First-principles data

Ir<sub>4</sub>MgZnAl<sub>2</sub> (I4/mmm) was studied in MS1, where its unit cell volume equals 216.2 Å³ and its number of formula units Z equals 2.
RuGe<sub>2</sub> (Fm-3m) was studied in PBEsol, where its unit cell volume (12 atoms) equals 201.4 Å³.
K<sub>2</sub>BaSnTe<sub>4</sub> (I-42m) was studied in r2SCAN, where its unit cell volume (Z = 2) equals 610.9 Å³.
YAgSe<sub>2</sub> (P-3m1) was studied in HSE06, where its unit cell volume equals 96.68 Å³ and its number of formula units Z equals 1.